Computed values

Q: What does r2SCAN+rVV10 give for Cmcm ZrSi2(021) on P21/c Pb2O3(10-1)?
A: The minimum atom–atom distance between film and substrate is 1.60 angstrom and the interface dipole barrier is 0.25 eV.

Task: estimate the r2SCAN+rVV10 result for the tetragonal TiSb$_2$(101)/hexagonal Li$_3$N(10$\bar{1}$0) interface.
Answer: minimum atom–atom distance between film and substrate 2.16 angstrom and interface dipole barrier 1.92 eV